Calculated properties

PW91 predicts that Zr2CIn MAX phase has a conventional cell volume (Z = 2) of 148.6 Å³. DFT (PBEsol) predicts that SrTiO3 (strontium titanium oxide) [P4mm] has a conventional cell volume (5 atoms) of 59.19 Å³. DFT (PBE) predicts that 2D layered caesium antimony iodide has a conventional cell volume (Z = 1) of 694.1 Å³ and a volume per atom of 49.58 Å³. HSE06 hybrid DFT gives CaSm2BeO5 [Pnma] a conventional cell volume (36 atoms) of 418.3 Å³.